First-principles data

Task: estimate the r2SCAN+U result for the titanium oxide Ti2O3 [Pbca, no. 61] (gap: own, wavelength: 880, thickness: 30).
Answer: theoretical height of the onset of absorption above the band gap 0.02 eV, theoretical Kane energy of the transition across the least direct gap 0.08 eV, refractive index at 880 nm 3.03 and birefringence at 880 nm 0.345

Q: What does an independent-particle absorption spectrum (r2SCAN+U, shifted to HSE06's gap) give for the niobium vanadium oxide Nb2V4O9 [P-3c1, no. 165] (gap: HSE06, wavelength: 633, thickness: 200)?
A: The theoretical height of the onset of absorption above the band gap is 0.05 eV, the refractive index at 633 nm is 4.01 and the birefringence at 633 nm is 0.171.

Q: What does r2SCAN+U give for the strontium copper oxide SrCu2O3 [Cmmm, no. 65]?
A: The theoretical height of the onset of absorption above the band gap is 0.44 eV, the birefringence at 589 nm is 4.021 and the refractive index at 589 nm is 4.11.